Calculated properties

thallium praseodymium manganese telluride TlPr2MnTe5 [P1, triclinic] by r2SCAN meta-GGA → density 6.44 g cm⁻³, decomposition energy (negative if stable) 42 meV/atom, electronic density of states at the Fermi level N(E_F) 0.02 per eV per atom
Ba2Eu2ZnPtO8 [Pnma] by r2SCAN meta-GGA → saturation magnetization 0.70 T